When Cu8Au2Si (C2/m) is calculated with r2SCAN, the unit cell volume is 279.2 Å³ and the number of atoms in the cell is 22.
We ran r2SCAN on Ba3CaTi4O12 (Cm) and found that its unit cell volume is 509.6 Å³ and its number of atoms in the cell is 40.